First-principles data

compound	space group	theory	ε(0)
BaCaAs2	P-6m2	r2SCAN and r2SCAN+rVV10	12.5